{"formula": "CaPt2Ga2", "sg": "I4/mmm", "case": "(100)-oriented surface, slab thickness = 8.2 Å", "xc": "HSE06 hybrid DFT", "work function Φ [eV]": 3.80}
{"formula": "SrTe2", "sg": "I4/mcm", "case": "neutral Li interstitial defect (Li_{i}), 48-atom supercell, Te-rich conditions", "xc": "rev-vdW-DF2", "remark": "doubtful: it includes the strain energy of another functional's geometry", "formation energy E_f [eV]": -0.53}
{"formula": "HfIr3 contact to Ge(001)", "xc": "r2SCAN meta-GGA", "interface energy E_int [J/m^2]": 0.62}
{"formula": "YNbSe4", "sg": "I41/a", "xc": "AM05", "calculated bandgap [eV]": 0.45}
{"formula": "Y2SiTe", "sg": "P4/mmm", "xc": "HSE06 hybrid DFT", "calculated bandgap [eV]": 0.00}
{"formula": "LiGa3As2Se2", "sg": "P-4m2", "xc": "MACE-MPA-0 (machine-learned potential)", "Voigt–Reuss–Hill shear modulus [GPa]": 23.11, "Young's modulus (Voigt–Reuss–Hill average) [GPa]": 59.03, "elastic stiffness constant C11 [GPa]": 92.64, "elastic stiffness constant C12 [GPa]": 15.35, "elastic stiffness constant C13 [GPa]": 33.09, "elastic stiffness constant C33 [GPa]": 53.82}
{"formula": "P63/mmc TaS2(0001) on R-3m NaTlO2(10-14)", "xc": "r²SCAN+rVV10", "remark": "this method failed a lab check: work of separation", "work of separation per unit area [J/m^2]": 0.414}
{"formula": "TiNbW2C3", "sg": "Cm", "case": "SL with (m, n) = (1, 1)", "xc": "PET-MAD-S 1.6 (machine-learned potential)", "bulk modulus [GPa]": 263}